* Ba2TiTa2O6(BO3)2 (space group R-3): r²SCANh theoretical smallest valence-to-conduction band separation at the same k-point 3.35 eV, theoretical SOC-corrected band gap 3.35 eV, D_calc 5.86 g/cm3, decomposition energy (negative if stable) 21 meV/atom
* Ac₅Sn₂O₁₂ (space group #12): r²SCAN Vzz(Sn) 7.72 ×10²¹ V/m², ηQ(Sn) 0.91